r2SCAN+rVV10 gives Sn3Ca5S11 in No. 2 an electron mass (at 5° from [1−1−1]) of 0.46 m_e, an electron mass (at 26° from [101]) of 1.1 m_e and an electron mass (at 23° from b) of 1.4 m_e. r2SCAN predicts that SrCaCu2O4 in Amm2 has an electron mass (along a) of 1.1 m_e and an electron mass (along c) of 38 m_e. r2SCAN predicts that AlZnAsSe in No. 160 has an electron mass (in the ab plane) of 0.16 m_e and an electron mass (along c) of 0.14 m_e. r2SCAN+rVV10 gives MoW2Se2S4 in No. 187 an electron mass (in the ab plane) of 0.31 m_e and an electron mass (along c) of 11 m_e. r2SCAN predicts that wadeite-type TiK2Si3O9 has an electron mass (along c) of 1.9 m_e. r2SCAN+rVV10 gives PbSr2Te3 in No. 71 an electron mass (along b) of 0.066 m_e, an electron mass (along a) of 1.5 m_e and an electron mass (along c) of 8.1 m_e. r2SCAN predicts that AgNaF3 in No. 14 has an electron mass (along a) of 1.8 m_e and an electron mass (along b) of 1.9 m_e. r2SCAN+U+rVV10 gives CdMnIn2Cl6 in R-3 an electron mass (in the ab plane) of 0.58 m_e and an electron mass (along c) of 0.48 m_e. r2SCAN gives RbGeIO6 in No. 149 an electron mass (in the ab plane) of 0.55 m_e and an electron mass (along c) of 1.2 m_e. r2SCAN predicts that NaGaSiO4 in P63 has an electron mass (in the ab plane) of 0.46 m_e and an electron mass (along c) of 0.48 m_e. r2SCAN predicts that Rb3LiCu2F9 in P-3m1 has an electron mass (in the ab plane) of 14 m_e and an electron mass (along c) of 36 m_e. r2SCAN+U+rVV10 predicts that VMnKBr6 in No. 15 has an electron mass (along a) of 4.1 m_e and an electron mass (along b) of 7.4 m_e. r2SCAN gives PbS3O10 in Pbcn an electron mass (along c) of 0.81 m_e, an electron mass (along b) of 1.1 m_e and an electron mass (along a) of 2.4 m_e. r2SCAN predicts that RuAsP in No. 31 has an electron mass (along b) of 0.47 m_e, an electron mass (along a) of 0.74 m_e and an electron mass (along c) of 1.9 m_e. r2SCAN+rVV10 predicts that Mo2TeSe3 in P3m1 has an electron mass (in the ab plane) of 0.52 m_e and an electron mass (along c) of 11 m_e. r2SCAN+rVV10 gives C12H19NO4 in No. 4 an electron mass (along b) of 2.9 m_e, an electron mass (at 13° from a) of 14 m_e and an electron mass (at 13° from the normal to the ab plane) of 23 m_e. r2SCAN+rVV10 predicts that C16H14N4O5 in P-1 has an electron mass (at 4° from a) of 1.8 m_e and an electron mass (at 9° from the normal to the ac plane) of 4.2 m_e. r2SCAN+rVV10 gives UInS4 in No. 10 an electron mass (along a) of 10 m_e. r2SCAN+rVV10 gives Na2PbUSe4 in P2/m an electron mass (along b) of 3.5 m_e. r2SCAN gives Ba2O2H2IBr in No. 156 an electron mass (in the ab plane) of 0.43 m_e and an electron mass (along c) of 0.40 m_e. r2SCAN+U predicts that CrZnBi2O6 in No. 1 has an electron mass (at 10° from [10−1]) of 1.6 m_e, an electron mass (at 19° from [1−10]) of 3.3 m_e and an electron mass (at 11° from [111]) of 6.7 m_e. r2SCAN+U+rVV10 predicts that TlMnPuCl6 in P-31c has an electron mass (in the ab plane) of 31 m_e. r2SCAN gives BiGeSbO6 in No. 149 an electron mass (in the ab plane) of 0.37 m_e and an electron mass (along c) of 0.72 m_e. r2SCAN+rVV10 gives C10H11AuIN3 in P-1 an electron mass (along a) of 1.9 m_e, an electron mass (at 18° from b) of 13 m_e and an electron mass (normal to the ab plane) of 20 m_e.